{"compound": "(151) BaCuAs2 surface", "space_group": "Cmcm, no. 63", "method": "r2SCAN+rVV10", "surface formation energy [J m-2]": 0.73}
{"compound": "P42/mnm CrO2(100)/P42/mnm TiO2(100) interface", "method": "r2SCAN+rVV10", "minimum interfacial distance [Å]": 1.92, "dipole-induced potential shift at the interface [eV]": -0.762}
{"compound": "V2MoSiO6", "space_group": "P1, no. 1", "method": "r2SCAN+U shifted to the HSE06 gap", "refractive index n (λ → ∞)": 2.29, "electronic dielectric constant": 5.24, "RI at 589 nm": 2.68, "birefringence in the long-wavelength limit": 0.161, "Δn(589 nm)": 0.600, "E_onset (direct absorption, α = 1/μm) [eV]": 1.93}
{"compound": "Sr2Rh3AuSn4", "space_group": "P-4m2, no. 115", "method": "r2SCAN", "Fermi-level DOS projected onto Sr 4d orbitals (per eV per Sr atom)": 0.47, "Fermi-level DOS projected onto Rh 4d orbitals (per eV per Rh atom)": 0.66, "Fermi-level DOS projected onto Au 5d orbitals (per eV per Au atom)": 0.12, "Fermi-level DOS projected onto Sn 5s orbitals (per eV per Sn atom)": 0.055, "Fermi-level DOS projected onto Sn 5p orbitals (per eV per Sn atom)": 0.50}
{"compound": "(001) K2MgGeSe4 surface", "space_group": "I-42m, no. 121", "system": "10.0 Å film", "method": "HSE06", "calculated bandgap [eV]": 1.16}
{"compound": "La4B4Cl5", "space_group": "C2/m", "method": "r2SCAN", "Fermi-level DOS projected onto La 5d orbitals (per eV per La atom)": 0.11, "Fermi-level DOS projected onto La 4f orbitals (per eV per La atom)": 0.031, "Fermi-level DOS projected onto B 2p orbitals (per eV per B atom)": 0.063, "Fermi-level DOS projected onto Cl 3p orbitals (per eV per Cl atom)": 0.005}
{"compound": "PtP3", "space_group": "Im-3", "method": "Eliashberg theory (on r2SCAN's linear response, with PBEsol's spin-orbit correction)", "Sommerfeld coefficient γ (r2SCAN, SOC-corrected where applicable) [mJ/(mol K²)]": 7.21, "anisotropic Eliashberg Tc (r2SCAN, with any spin-orbit correction) [K]": 7.9, "electron-phonon coupling constant": 0.66, "superconducting Tc within the isotropic approximation to Eliashberg theory [K]": 6.6, "spread of the SC gap Δ(k) over the FS (r2SCAN, incl. any SOC correction) [%]": 34, "clean-limit London penetration depth [nm]": 104}
{"compound": "HfRhPtAl", "space_group": "I-4m2, no. 119", "method": "PET-OMat-S (machine-learned potential)", "formation energy from the elements [eV atom⁻¹]": -1.02}
{"compound": "GdFeON", "space_group": "Pca21, no. 29", "method": "r2SCAN", "hole effective mass along a [m_0]": 3.3, "c-axis hole effective mass [m_0]": 5.7, "hole eff. mass (b direction) [m_0]": 45}
{"compound": "RbUO3Cl", "space_group": "P21/m, no. 11", "method": "r2SCAN", "occupation n_4p per Rb atom": 6.0, "centre of gravity of the occupied Rb 4p states with respect to the top of the valence band [eV]": -8.95, "occupation n_6d per U atom": 1.7, "centre of gravity of the occupied U 6d states with respect to the top of the valence band [eV]": -3.40, "occupation n_5f per U atom": 2.6, "centre of gravity of the occupied U 5f states with respect to the top of the valence band [eV]": -1.99}
{"compound": "ScGa(BO3)2", "space_group": "R-3", "system": "at 300 K", "method": "r2SCAN", "cubic force at classical thermal amplitudes (% of harmonic)": 13, "percent of heat-carrying phonon scattering due to four-phonon processes": 3, "wave-like tunneling share of κL in percent": 2}
{"compound": "petedunnite (CaZnSi2O6)", "space_group": "C2/c", "system": "O vacancy, site 8f at 0.14 0.25 0.68", "method": "r2SCAN with HSE06 band edges", "remark": "further charges may be stable", "charge-state transition level (2+/0) referenced to the VBM [eV]": 3.49, "charge-state transition level (2+/0) under the CBM [eV]": 2.69}
{"compound": "HgZn3SeTe3", "space_group": "Amm2, no. 38", "method": "MS2", "remark": "doubtful: it includes the strain energy of another functional's geometry", "formation energy from the elements [eV atom⁻¹]": -0.36}
{"compound": "cubic sodium antimonide", "method": "HSE06 + spin-orbit coupling", "intrinsic Seebeck coefficient at 600 K with DOS scattering [uV/K]": -769, "intrinsic Seebeck coefficient at 900 K with DOS scattering [uV/K]": -512}
{"compound": "interface between ScNiGa2 and SiGe(110)", "method": "r2SCAN", "interfacial energy per unit area (γ_int) [J m-2]": 0.74}
{"compound": "NiP2Se6", "space_group": "C2", "method": "r2SCAN and r2SCAN+rVV10", "static dielectric constant": 17.8}
{"compound": "perovskite KMgF3", "space_group": "Pm-3m", "system": "Li on Mg's site, in the growth that favours it most", "method": "r2SCAN with HSE06 band edges", "remark": "further charges may be stable", "E_form (EF at midgap) [eV]": -1.65}
{"compound": "BaPdInSi2", "space_group": "I4mm, no. 107", "method": "r2SCAN", "real part of the dielectric constant at a wavelength of 633 nm": -3.9, "optical dielectric constant (imaginary part, 633 nm)": 9.2}
{"compound": "Ca3Pd3Cu", "space_group": "Cmcm", "method": "r2SCAN", "volume [A^3/atom]": 21.5}
{"compound": "Bi17W3O33", "space_group": "P1, no. 1", "method": "r2SCAN+U", "valence band effective density of states Nv at 300 K [cm⁻³]": 2.1e+20, "energy separation to the next valence band of the same spin [eV]": 0.16, "separation of the valence-band edges of the two spin channels [eV]": 0.25}
{"compound": "Ca3Se2S", "space_group": "Immm, no. 71", "method": "r2SCAN+rVV10", "occupation n_4p per Se atom": 5.4, "centre of gravity of the occupied Se 4p states with respect to the top of the valence band [eV]": -1.50, "occupation n_3p per S atom": 5.4, "centre of gravity of the occupied S 3p states with respect to the top of the valence band [eV]": -1.73}
{"compound": "CaY5Te6", "space_group": "C2/m, no. 12", "method": "r2SCAN+rVV10", "volume [A^3/atom]": 29.2}
{"compound": "In2GaAlS4", "space_group": "I-4, no. 82", "method": "GW (G0W0 from HSE06)", "calculated Eg^dir [eV]": 2.897}
{"compound": "Fm-3m HgF2(110) on Pm-3m SrTiO3(110)", "method": "r2SCAN+rVV10", "work of separation (WoS) [J m-2]": 1.83, "minimum interfacial distance [Å]": 1.99}
{"compound": "Li2HfP2", "space_group": "P-3m1, no. 164", "method": "PBEsol", "formation energy from the elements [eV atom⁻¹]": -0.94}
{"compound": "CaTe2O5", "space_group": "P21/c, no. 14", "method": "r2SCAN", "E_above_hull [meV atom⁻¹]": 0.0, "cohesive energy Ec [eV atom⁻¹]": 4.36, "density ρ [g cm⁻³]": 4.56, "SOC-corrected formation energy [eV atom⁻¹]": -1.744}
{"compound": "C15H13F2NO4", "space_group": "P-1, no. 2", "method": "r2SCAN+rVV10", "E_above_hull [meV atom⁻¹]": 268, "cohesive energy Ec [eV atom⁻¹]": 5.05, "density ρ [g cm⁻³]": 1.62}
{"compound": "NZP-type KZr2(AsO4)3", "method": "r2SCAN", "electron Fröhlich coupling constant": 7.80, "αh": 5.58, "average ħω_LO [meV]": 65}
{"compound": "Rh2ZrS5", "space_group": "P-3m1, no. 164", "method": "r2SCAN+rVV10", "density ρ [g cm⁻³]": 4.63, "energy relative to the most stable decomposition products [meV atom⁻¹]": 176, "cohesive energy Ec [eV atom⁻¹]": 5.03}
{"compound": "Ga8SbAs7", "space_group": "F-43m, no. 216", "method": "GW (G0W0 from r2SCAN)", "calculated bandgap [eV]": 0.97}
{"compound": "ScNbGe", "space_group": "I4/mmm, no. 139", "method": "r2SCAN", "density ρ [g cm⁻³]": 6.18, "energy relative to the most stable decomposition products [meV atom⁻¹]": 20, "cohesive energy Ec [eV atom⁻¹]": 5.48, "total density of states (TDOS) at EF [per eV per atom]": 0.74}
{"compound": "P63mc MoN(11-20) on Fm-3m Li2O(111)", "method": "r2SCAN+rVV10", "remark": "this method failed a lab check: work of separation", "work of separation (WoS) [J m-2]": 1.47}